Ba<sub>2</sub>TiPbO<sub>6</sub> (P4/mmm, No. 123)
functional: DFT (PBE)
cell volume V (Z = 1): 150.3 Å³

Be2Ge2PSb2As (P1)
functional: hybrid DFT (HSE06)
cell volume V: 172.5 Å³
number of atoms in the cell: 8
volume per atom: 21.56 Å³

NbSSe (P-6m2, No. 187)
functional: PBE+D3(BJ)
cell volume V (6 atoms): 119.3 Å³

Ba7O6 (I4/mmm)
functional: optB86b-vdW
cell volume V (Z = 2): 594.6 Å³

Li3In2GaTe6 (I-42d)
functional: DFT (r2SCAN)
cell volume V (Z = 4): 1549 Å³

YInAl<sub>2</sub>N<sub>4</sub> (P4/mmm, No. 123)
functional: DFT (PBEsol)
cell volume V: 90.74 Å³
number of atoms in the cell: 8

Hf2TiO5 (Amm2)
functional: r2SCAN+U
cell volume V (16 atoms): 217.8 Å³
volume per atom: 13.61 Å³

InAlPSb (P21/m)
functional: PET-OMat-S (machine-learned potential)
cell volume V (8 atoms): 188.3 Å³

In<sub>2</sub>PBi (I-42d, No. 122)
functional: DFT (PBEsol)
cell volume V (16 atoms): 494.7 Å³

FeNiB<sub>2</sub> (I4<sub>1</sub>md, No. 109)
functional: DFT (PBEsol)
cell volume V: 124.2 Å³
number of formula units Z: 4
volume per atom: 7.762 Å³

Hf3N4 (I-43d)
functional: PW91
cell volume V: 436.0 Å³
number of formula units Z: 4

TaAsSeS (R-3m)
functional: DFT (r2SCAN)
cell volume V (hexagonal axes): 562.3 Å³
number of formula units Z: 6

BaGeO<sub>3</sub> (barium germanate) (P2<sub>1</sub>2<sub>1</sub>2<sub>1</sub>, No. 19)
functional: DFT (PBEsol)
cell volume V: 334.7 Å³
number of formula units Z: 4

Na3PSe2S2 (Fmm2)
functional: r2SCAN+rVV10
cell volume V (32 atoms): 716.5 Å³
volume per atom: 22.39 Å³

MgGaF<sub>5</sub> (C222<sub>1</sub>, No. 20)
functional: DFT (r2SCAN)
cell volume V (28 atoms): 306.9 Å³

Ti3N4 (P63/m)
functional: DFT (PBE)
cell volume V (14 atoms): 195.9 Å³